DFT results

## BeF2 [I-4m2]
r²SCAN results
total magnetic moment: 0.00 μB per formula unit

## FeCoNi [Imm2, #44]
PW91 results
magnetic moment per formula unit: 4.75 μB

## LuNi2Si [Cmcm, #63]
r²SCAN results
net moment: 0.00 μB/formula unit

## Ba2PtO [I4/mcm]
HSE results
total magnetic moment: 0.00 μB/formula unit

## MnWV4 [I-4m2, #119]
SCAN results
remark: another spin order may be lower
magnetic moment: 1.75 μB/formula unit

## ScMnC2 [P4/nmm, #129]
r²SCAN results
total spin moment: 0.00 μB per formula unit

## Rh7Sn [P4/mmm]
r²SCAN results
net magnetic moment: 0.00 μB/formula unit

## WPd6Al [P4/mmm, #123]
r²SCAN results
magnetic moment per formula unit: 0.65 μB

## V3Cu [Pm-3n, #223]
DFT-LDA results
remark: doubtful: the smearing may have much effect on the result
total spin moment: 0.00 μB per formula unit

## SnI2Cl4 [C222, #21]
GGA-PBE results
magnetic moment: 0.00 μB per formula unit

## Sc6CuP2 [P-62m, #189]
PBEsol+SOC results
total magnetization: 0.00 μB per formula unit

## Pu2C3-type La2C3
r²SCAN results
magnetic moment: 0.00 μB per formula unit

## TlCuSe [Pnma]
r²SCAN results
net moment: 0.00 μB/formula unit

## CoPb3Bi [P4_2/mnm, #136]
GGA-PBE results
remark: another spin order may be lower
total magnetic moment per formula unit: 0.90 μB

## Pd8Zr12N9 [R-3, #148]
r²SCAN results
net magnetic moment: 0.00 μB/formula unit

## Ga4GeC4 [P6_3mc, #186]
r2SCAN+rVV10 results
total magnetic moment per formula unit: 0.00 μB

## CaCeCu2Ge2 [P-3m1]
r²SCAN results
total magnetic moment: 0.00 μB/formula unit

## Ti2NbPt3 [Imma]
r²SCAN results
magnetic moment: 1.04 μB per formula unit

## ScCo4B4 [I4_1/acd, #142]
r²SCAN results
net magnetic moment: 2.2 μB/formula unit

## BaSrMnSnO6 [P3m1, #156]
PBE+U results
remark: another spin order may be lower
net moment: 3.0 μB/formula unit

## YAg2ScO4 [P2_1/m, #11]
r²SCAN results
magnetic moment per formula unit: 0.00 μB

## Sc3HfSi8 [Pmm2, #25]
r²SCAN results
total spin moment: 0.00 μB per formula unit

## TiMnIr6 [P-6m2, #187]
TPSS results
remark: another spin order may be lower
total magnetic moment: 1.49 μB/formula unit

## Mn2Fe3AlS8 [R-3m, #166]
HISS results
remark: another spin order may be lower
magnetic moment: 5.00 μB per formula unit